Calculated properties

Compound  Space group  Case  Method  Remark  Result
SmBi$_{2}$O$_{4}$I  P4/mmm  600 K  DFT-r2SCAN  -  κ$_{lat}$ 2.6 W/mK; lattice contribution to thermal conductivity in the isotopically pure limit 2.6 W/mK; lattice thermal conductivity including grain-boundary scattering (100 nm grains) 2.3 W/mK; lattice component of thermal diffusivity 1.2 mm²/s; heat capacity at constant volume (C$_{v}$) 2.10 MJ/(m³ K); heat-capacity-weighted relative anharmonic linewidth (% of phonon frequency) 6.9
MnP$_{4}$O$_{11}$  P2$_{1}$/c  300 K  r2SCAN+U  -  lattice thermal conductivity along [010] 1.1 W/mK
SrMgNiF$_{6}$  P$\bar{3}$1c  300 K  r2SCAN+U  -  lattice thermal conductivity κ$_{L}$ in the a direction 4.8 W/mK; lattice thermal conductivity along [010] 4.8 W/mK; LTC along the c-axis 3.8 W/mK
La$_{2}$WN$_{4}$  Fddd  300 K  DFT-r2SCAN  -  lattice thermal conductivity κ$_{L}$ in the a direction 5.2 W/mK; lattice thermal conductivity along [010] 6.1 W/mK; LTC along the c-axis 6.2 W/mK
BaMg$_{2}$BiSb  P3m1  600 K  r2SCAN+rVV10  -  lattice thermal conductivity κ$_{L}$ in the a direction 2.5 W/mK; lattice thermal conductivity along [010] 2.5 W/mK; LTC along the c-axis 2.0 W/mK
SrAu2Se2  I41/amd  at 300 K  r2SCAN+rVV10  -  lattice thermal conductivity κ$_{L}$ in the a direction 1.5 W/mK; lattice thermal conductivity along [010] 1.5 W/mK; LTC along the c-axis 0.39 W/mK
Ca$_{4}$As$_{2}$Se  Fd$\bar{3}$m  300 K  r2SCAN+rVV10  -  κ$_{lat}$ 4.2 W/mK; lattice contribution to thermal conductivity in the isotopically pure limit 4.3 W/mK; lattice thermal conductivity including grain-boundary scattering (100 nm grains) 2.6 W/mK; lattice component of thermal diffusivity 3.5 mm²/s; heat capacity at constant volume (C$_{v}$) 1.21 MJ/(m³ K); heat-capacity-weighted relative anharmonic linewidth (% of phonon frequency) 1.1
Er$_{3}$NiGaS$_{7}$  P6$_{3}$  300 K  DFT-r2SCAN  -  κ$_{lat}$ 1.7 W/mK; lattice contribution to thermal conductivity in the isotopically pure limit 1.7 W/mK; lattice thermal conductivity including grain-boundary scattering (100 nm grains) 1.2 W/mK; lattice component of thermal diffusivity 0.88 mm²/s; heat capacity at constant volume (C$_{v}$) 1.91 MJ/(m³ K); heat-capacity-weighted relative anharmonic linewidth (% of phonon frequency) 2.2
CoAs$_{2}$O$_{4}$  P4$_{2}$/m  300 K  r2SCAN+U  -  lattice thermal conductivity κ$_{L}$ in the a direction 4.2 W/mK; lattice thermal conductivity along [010] 4.2 W/mK; LTC along the c-axis 7.8 W/mK
Sr$_{3}$MoO$_{6}$  R$\bar{3}$  300 K  DFT-r2SCAN  -  lattice thermal conductivity κ$_{L}$ in the a direction 5.6 W/mK; lattice thermal conductivity along [010] 5.6 W/mK; LTC along the c-axis 4.6 W/mK
CaTaAsO$_{6}$  P$\bar{3}$1c  300 K  DFT-r2SCAN  -  κ$_{lat}$ 5.8 W/mK; lattice contribution to thermal conductivity in the isotopically pure limit 5.8 W/mK; lattice thermal conductivity including grain-boundary scattering (100 nm grains) 4.0 W/mK; lattice component of thermal diffusivity 2.4 mm²/s; heat capacity at constant volume (C$_{v}$) 2.43 MJ/(m³ K); heat-capacity-weighted relative anharmonic linewidth (% of phonon frequency) 1.9
Ba$_{2}$LuInSe$_{5}$  Cmc2$_{1}$  600 K  r2SCAN+rVV10  -  lattice thermal conductivity κ$_{L}$ in the a direction 1.5 W/mK; lattice thermal conductivity along [010] 0.54 W/mK; LTC along the c-axis 0.72 W/mK
Mn2VSe4  C2/m  at 300 K  DFT-r2SCAN  metallic, and in good metals electrons carry most of the heat; the lattice part leaves out scattering by electrons, so may be too high  κ$_{lat}$ 2.4 W/mK; lattice contribution to thermal conductivity in the isotopically pure limit 2.4 W/mK; lattice thermal conductivity including grain-boundary scattering (100 nm grains) 1.9 W/mK; lattice component of thermal diffusivity 1.2 mm²/s; heat capacity at constant volume (C$_{v}$) 1.94 MJ/(m³ K); heat-capacity-weighted relative anharmonic linewidth (% of phonon frequency) 2.6
PtIn6Si2O9  Fm-3m  at 300 K  DFT-r2SCAN  -  κ$_{lat}$ 2.8 W/mK; lattice contribution to thermal conductivity in the isotopically pure limit 2.8 W/mK; lattice thermal conductivity including grain-boundary scattering (100 nm grains) 2.1 W/mK; lattice component of thermal diffusivity 1.2 mm²/s; heat capacity at constant volume (C$_{v}$) 2.36 MJ/(m³ K); heat-capacity-weighted relative anharmonic linewidth (% of phonon frequency) 3.5
Mn$_{5}$Ge$_{2}$  Ibam  300 K  DFT-r2SCAN  metallic, and in good metals electrons carry most of the heat; the lattice part leaves out scattering by electrons, so may be too high  κ$_{lat}$ 3.8 W/mK; lattice contribution to thermal conductivity in the isotopically pure limit 3.8 W/mK; lattice thermal conductivity including grain-boundary scattering (100 nm grains) 3.1 W/mK; lattice component of thermal diffusivity 1.4 mm²/s; heat capacity at constant volume (C$_{v}$) 2.68 MJ/(m³ K); heat-capacity-weighted relative anharmonic linewidth (% of phonon frequency) 1.8
Nd$_{3}$UO$_{6}$Cl$_{3}$  P6$_{3}$/m  300 K  DFT-r2SCAN  -  κ$_{lat}$ 1.5 W/mK; lattice contribution to thermal conductivity in the isotopically pure limit 1.6 W/mK; lattice thermal conductivity including grain-boundary scattering (100 nm grains) 1.3 W/mK; lattice component of thermal diffusivity 0.71 mm²/s; heat capacity at constant volume (C$_{v}$) 2.16 MJ/(m³ K); heat-capacity-weighted relative anharmonic linewidth (% of phonon frequency) 3.3